Task: estimate the MN15 result for Ag2 S3 Se1 Sn1 Sr1 in P2₁ (remark: doubtful: it includes the strain energy of another functional's geometry).
Answer: energy difference ΔE with respect to the P1 ordered configuration -0.714 meV atom⁻¹